Computed values

1. melilite Sr2CoSi2O7: r2SCAN+U and HSE06 ν of the strongest IR band 895 1/cm, infrared intensity IIR of the strongest IR-active phonon 1623 km/mol, total intensity of the IR-active modes 7063 km/mol, highest polar longitudinal optical phonon frequency 1070 1/cm
2. Li3CeSb2 (space group P-3m1): r2SCAN and HSE06 ν of the strongest IR band 192 1/cm, infrared intensity IIR of the strongest IR-active phonon 1064 km/mol, total intensity of the IR-active modes 2432 km/mol, highest polar longitudinal optical phonon frequency 375 1/cm
3. CZSiS (space group Pmn21): DFT (r2SCAN) ν of the strongest IR band 491 1/cm, infrared intensity IIR of the strongest IR-active phonon 532 km/mol, total intensity of the IR-active modes 2142 km/mol, highest polar longitudinal optical phonon frequency 540 1/cm
4. barium magnesium orthosilicate (space group P63): DFT (r2SCAN) ν of the strongest IR band 911 1/cm, infrared intensity IIR of the strongest IR-active phonon 1104 km/mol, total intensity of the IR-active modes 4094 km/mol, highest polar longitudinal optical phonon frequency 997 1/cm